{"formula": "CaCl2F2", "sg": "C2/m, no. 12", "xc": "r2SCAN+rVV10", "conventional cell volume (10 atoms) [Å³]": 190.9}
{"formula": "Al2AgCuTe4", "sg": "C2, no. 5", "xc": "DFT-PBEsol", "conventional cell volume [Å³]": 453.9, "number of formula units Z": 2}
{"formula": "BiZn2Ca2Sr2As3", "sg": "Cm, no. 8", "xc": "DFT-r2SCAN", "conventional cell volume (Z = 2) [Å³]": 531.1}
{"formula": "Ni2Ru3Mo", "sg": "Amm2, no. 38", "xc": "rev-vdW-DF2", "conventional cell volume [Å³]": 157.1, "number of formula units Z": 2}